Compound, Symmetry, Functional, Remark, Result
Nb₃CuRh₂, C2/m, PBEsol, -, unit cell volume 361.7 Å³; number of atoms in the cell 24
Mo₃CP₂, R32, PBEsol, -, "unit cell volume (hexagonal axes, Z = 3) 231.3 Å³; volume per atom 12.85 Å³"
TiTaNbC₃, I4mm, MACE-MPA-0 (machine-learned potential), -, unit cell volume 131.2 Å³; number of formula units Z 2
Nd₃MnAlS₇, P6₃, PBE, -, unit cell volume 533.0 Å³; number of atoms in the cell 24
Ag₂Ge, P-1, HSE06, -, volume of the conventional unit cell (6 atoms) 107.1 Å³
vacancy-ordered double perovskite K₂PdCl₆, -, HSEsol, -, unit-cell volume 909.7 Å³; number of formula units Z 4; volume per atom 25.27 Å³
Ca₂MgRh₂, C2/m, HSE06, -, cell volume V (Z = 2) 213.2 Å³; volume per atom 21.32 Å³
ScV, R-3m, PBEsol, doubtful, conventional cell volume (hexagonal axes) 103.5 Å³; number of atoms in the cell 6; volume per atom 17.26 Å³
Cd₅SnS₂Se₄, P3m1, PBEsol, -, volume of the conventional unit cell 339.0 Å³; number of formula units Z 1
V4Ni3, P6/mmm, r2SCAN+rVV10, -, unit cell volume (Z = 1) 82.70 Å³
LuIn2GaO6, R3, SevenNet-l3i5 (machine-learned potential), -, "unit cell volume (hexagonal axes, 30 atoms) 375.2 Å³"
BN, P-6m2, r²SCAN, -, unit-cell volume 224.2 Å³; number of atoms in the cell 24
antiperovskite Sr₃GeO, Pnma, PBE0, -, unit cell volume (20 atoms) 516.0 Å³
RbNaTcF₆, P-31c, r²SCAN, -, unit-cell volume 332.1 Å³; number of formula units Z 2
Sr₃Cu₃Mn₂O₄Se₃, Pm, r²SCAN, -, unit cell volume (Z = 1) 247.3 Å³; volume per atom 16.49 Å³
LiScTe2, P-3m1, LDA, -, unit cell volume (Z = 1) 95.70 Å³; volume per atom 23.93 Å³
La₃Ni₇Ga₂, R-3m, r²SCAN, -, unit cell volume (hexagonal axes) 574.6 Å³; number of atoms in the cell 36
Mn₄N₃, I4/mmm, r²SCAN, -, unit-cell volume 141.5 Å³; number of formula units Z 2
MgGaAt₅, C2/m, r2SCAN+rVV10, -, volume of the unit cell 1237 Å³; number of formula units Z 4
CsGe₂I₅, Cmm2, vdW-DF-cx, -, volume of the unit cell (16 atoms) 623.8 Å³
ordered Hg₀.₅Zn₀.₅S, I-42d, vdW-DF-cx, -, cell volume 366.6 Å³; number of atoms in the cell 16
Na2MnBr4, Cmmm, r2SCAN+U, -, unit cell volume 402.6 Å³; number of atoms in the cell 14
PbMnPtO₄, Pbam, PBE+U, -, conventional cell volume 402.1 Å³; number of formula units Z 4; volume per atom 14.36 Å³
Ba2MgSb2, Ibam, r2SCAN+rVV10, -, conventional cell volume 748.8 Å³; number of atoms in the cell 20
Be₅Hf, P6/mmm, HISS, -, unit cell volume 60.44 Å³; number of formula units Z 1
Hf2VN3, P-3m1, PBE, -, unit cell volume 128.8 Å³; number of formula units Z 2
Mg4Ta2O9, P63/m, r2SCAN+D3(BJ)-ATM, -, unit-cell volume (30 atoms) 329.4 Å³
Ba₂SrRuSe₆, R-3, HSE06, doubtful, volume of the unit cell (hexagonal axes) 889.1 Å³; number of atoms in the cell 30; volume per atom 29.64 Å³
MgHg₃STe₃, R3m, PBEsol, -, "unit cell volume (hexagonal axes, 24 atoms) 767.4 Å³; volume per atom 31.98 Å³"
Pd₄Ni₃, R-3m, MEAM (force field), -, "unit cell volume (hexagonal axes, 21 atoms) 280.5 Å³; volume per atom 13.36 Å³"
NaIrPbH6, F-43m, r²SCAN, -, volume of the unit cell (Z = 4) 410.0 Å³
face-centered cubic In, -, PET-OMAD-S (machine-learned potential), -, cell volume V (4 atoms) 102.4 Å³; volume per atom 25.59 Å³